Computed values

We ran r²SCAN on tetragonal PrZn₁₁ [I4₁/amd] and found that its mean Bader basin volume (Pr) is 21.3 Å³ and its mean Bader basin volume (Zn) is 15.0 Å³. When tetragonal caesium azide is calculated with r²SCAN, the mean phonon frequency (Cs) is 55 cm-1 and the mean phonon frequency (N) is 595 cm-1.